* Co12Fe5Y2 in R-3m: r2SCAN meta-GGA net magnetic moment 33.00 μB per formula unit
* V4Si in R32: r2SCAN meta-GGA net magnetic moment 0.00 μB per formula unit
* CdCl2 in P-3m1: HSE06+D3 net magnetic moment 0.00 μB per formula unit
* Rb2NiC2O6 in Fdd2: PBE+U net magnetic moment 0.00 μB per formula unit
* CoNiLa2O6 in P-1: r2SCAN+U net magnetic moment 5.0 μB per formula unit
* Ba4Cu7Ge3P13 in R3c: r2SCAN meta-GGA net magnetic moment 0.00 μB per formula unit
* Os4LaSb12 in Im-3: HSE06+D3 net magnetic moment 0.65 μB per formula unit
* Sn7Ti8CuF48 in P4/m: r2SCAN meta-GGA net magnetic moment 0.00 μB per formula unit
* ZnPb2F6 in Cm: HSE06 hybrid DFT net magnetic moment 0.00 μB per formula unit
* Be4Zr2H3 in P6/mmm: r2SCAN meta-GGA net magnetic moment 0.00 μB per formula unit
* MnNbH in P4/nmm: r2SCAN meta-GGA net magnetic moment 0.00 μB per formula unit
* CsCo2P2 in I4/mmm: r2SCAN meta-GGA (remark: the magnetic order is undecided) net magnetic moment 0.00 μB per formula unit
* MgMoBr6 in R-3: PBEsol+SOC (remark: another spin order may be lower) net magnetic moment 1.99 μB per formula unit
* Cd4Mn6TeS3Se6 in Pm: GGA-PBEsol (remark: another spin order may be lower) net magnetic moment 29.81 μB per formula unit
* WHg2O4 in C2/c: r2SCAN+rVV10 net magnetic moment 0.00 μB per formula unit
* ZrYF7 in Imma: GGA-PBE net magnetic moment 0.00 μB per formula unit
* AlV3 in Pm-3n: DFT-LDA net magnetic moment 0.00 μB per formula unit
* Rh4NiSi2 in R-3m: r2SCAN meta-GGA net magnetic moment 1.40 μB per formula unit
* InSrGeH in P3m1: r2SCAN+rVV10 net magnetic moment 0.00 μB per formula unit
* Hf2ScTlS6 in P-31m: r2SCAN meta-GGA net magnetic moment 0.00 μB per formula unit
* Pt8Ce in I4/mmm: r2SCAN meta-GGA net magnetic moment 0.00 μB per formula unit
* Mn15YSr8Sb16 in Cm: r2SCAN+rVV10 (remark: the magnetic order is undecided) net magnetic moment 4.57 μB per formula unit
* Ir8SnSi13S11 in P1: r2SCAN meta-GGA net magnetic moment 0.00 μB per formula unit
* In2NiSb3 in P3: r2SCAN+rVV10 net magnetic moment 0.00 μB per formula unit
* Zr3Sb in Pm-3n: r2SCAN+rVV10 net magnetic moment 0.00 μB per formula unit
* FeAsTe in P2_1/c: r2SCAN meta-GGA net magnetic moment 0.00 μB per formula unit
* TaHfLuN4 in Cmc2_1: r2SCAN meta-GGA net magnetic moment 0.00 μB per formula unit
* Mn5FeNi4 in P4/m: GGA-PBEsol (remark: another spin order may be lower) net magnetic moment 21.10 μB per formula unit
* monoclinic VLiO3 in C2/c: r2SCAN+U net magnetic moment 0.00 μB per formula unit
* TaMo2B2 in P4/mbm: r2SCAN+rVV10 net magnetic moment 0.00 μB per formula unit
* Fe2LuB2C in Fmmm: GGA-PBE (remark: another spin order may be lower) net magnetic moment 3.09 μB per formula unit
* VW3S6Se2 in P3m1: PBE+D3(BJ) (remark: another spin order may be lower) net magnetic moment 0.75 μB per formula unit